{"formula": "MgPaF6", "sg": "I4/m", "xc": "DFT-r2SCAN", "magnetic moment [μB/atom]": 0.1}
{"formula": "MgInCl3", "sg": "P63/mmc", "xc": "DFT-HSE06", "calculated least direct gap [eV]": 4.64}
{"formula": "non-crystalline TaO (atomic ratio Ta:O = 28.6:71.4)", "case": "oxygen vacancy (V_O), mean over sites, Fermi level at the valence band's top, against O2 molecules", "xc": "DFT-r2SCAN", "remark": "the same calculation in HSE06 failed its lab check; a learned potential made the glass", "formation energy (charge +2) [eV]": -1.73, "formation energy (charge +1) [eV]": 1.83, "formation energy (charge 0) [eV]": 5.26, "formation energy (charge -1) [eV]": 9.15, "formation energy (charge -2) [eV]": 12.90}
{"formula": "Mn3OF5", "sg": "C2/m, No. 12", "xc": "r2SCAN+U shifted to the HSE06 gap", "refractive index at 589 nm (along b)": 1.57, "refractive index at 589 nm (at 43° from a)": 1.94, "refractive index at 589 nm (at 22° from c)": 2.50}
{"formula": "aluminium monotelluride", "sg": "Fm-3m, No. 225", "xc": "DFT-HSE06", "volume [Å³/atom]": 25}
{"formula": "Zr3PtS", "sg": "Cmcm, No. 63", "xc": "DFT-r2SCAN", "unscreened plasma energy of free electrons [eV]": 3.37, "least unscreened plasma energy over polarisations [eV]": 2.92, "lowest plasmon [eV]": 17.42, "plasmonic quality −ε1/ε2 at 633 nm": 0.12, "sunlight absorbed by an opaque piece [%]": 42, "daylight through a 10 nm film [%]": 24}
{"formula": "Ruddlesden-Popper distrontium titanate", "case": "+4.5% uniaxial strain along [110], other dimensions held", "xc": "HSE03", "calculated smallest direct gap [eV]": 3.230}
{"formula": "Zr9TiIn2", "sg": "P4/mmm", "xc": "isotropic Eliashberg theory in PBEsol", "superconducting temperature by isotropic Eliashberg theory [K]": 4.1}